Li<sub>6</sub>NiF<sub>8</sub> (Fm-3m) by r2SCAN+U -> energy above the convex hull 30 meV per atom, density 3.12 g/cm^3
In<sub>3</sub>Ga<sub>5</sub>Sb<sub>8</sub> (P3m1) by OFR2 (remark: doubtful: it includes the strain energy of another functional's geometry) -> formation enthalpy -0.15 eV atom⁻¹